{"compound": "strontium pernitride (SrN2)", "space_group": "C2/c, #15", "method": "DFT (r2SCAN)", "E_above_hull [meV atom⁻¹]": 10, "atomisation energy per atom [eV/atom]": 4.44, "total DOS at the Fermi energy [per eV per atom]": 0.15, "bare Sommerfeld coefficient [mJ/(mol K²)]": 1.05, "density [g/cc]": 4.16}
{"compound": "La4Bi2N", "space_group": "P21/m", "method": "r2SCAN+rVV10", "E_above_hull [meV atom⁻¹]": 73, "atomisation energy per atom [eV/atom]": 5.02, "total DOS at the Fermi energy [per eV per atom]": 0.58, "bare Sommerfeld coefficient [mJ/(mol K²)]": 9.59, "density [g/cc]": 7.44, "formation energy with SOC [eV/atom]": -1.181}